DFT results

r2SCAN meta-GGA gives ScGaTi2Sn2Nb2O16 (P2) a compression modulus of 191 GPa.

r2SCAN+rVV10 gives Y7ScO12 (C2/c) a compression modulus of 154 GPa.

r2SCAN meta-GGA gives rhombohedral LuCuO$_2$ (R$\bar{3}$m, rhombohedral) a compression modulus of 136 GPa.

MACE-MPA-0 (machine-learned potential) predicts that tetragonal MoPd$_9$Au$_2$ (I4/mmm, tetragonal) has a compression modulus of 164 GPa.